- trigonal NbLiO3, substitutional Ru on the Nb site (RuNb): r2SCAN with HSE06 band edges PL FWHM (300 K, hole capture, initial charge -1) 0.62 eV
- Mg3Se2S (space group Cc, monoclinic), Mg vacancy (VMg), site 4a at 0.02 0.42 0.01: r2SCAN+rVV10 with HSE06 band edges (remark: further charges may be stable) spectral width of the emission at T = 300 K (e⁻ capture, initial q = -1) 0.43 eV
- α-GaF3, substitutional Mg on the Ga site (MgGa): r2SCAN with HSE06 band edges (remark: further charges may be stable) spectral width of the emission at T = 300 K (e⁻ capture, initial q = 0) 0.88 eV